The (010) surface of Zn2WO4 in Imm2 was studied in DFT-r2SCAN (remark: perhaps lowered by a distortion), where its E_surf equals 1.4 J m⁻².
The (11-20) surface of LuPtP in P-6m2 (10.1 Å film) was studied in r²SCAN+SOC, where its E_surf equals 1.6 J m⁻².
The (210) facet of GeOs in P213 was studied in DFT-r2SCAN, where its E_surf equals 1.8 J m⁻².
Within DFT-r2SCAN, the (101) surface of LiLa4ScTiO10 in P21 is found to have an E_surf of 1.1 J m⁻².
Within DFT-r2SCAN, the (0001) surface of Nb2CAs MAX phase in P63/mmc (ending in half a plane of As over Nb) is found to have an E_surf of 1.8 J m⁻².
The (101) facet of Cs4O5Te in I4 was studied in DFT-r2SCAN, where its E_surf equals 0.2 J m⁻².
Within DFT-r2SCAN, the (11-20) facet of GaMn4Zn in P3m1 is found to have an E_surf of 1.4 J m⁻².
Within DFT-r2SCAN, the (101) facet of FeHf4Pt in P4/mcc (8.3 Å slab) is found to have an E_surf of 2.0 J m⁻².
Within r²SCAN+rVV10, the (101) facet of Ba2Se3Zn in Pnma is found to have an E_surf of 0.6 J m⁻².
The (130) facet of GeS4Sc6 in Cmcm (terminated by half a plane of ScGe over Sc) was studied in DFT-r2SCAN, where its E_surf equals 0.8 J m⁻².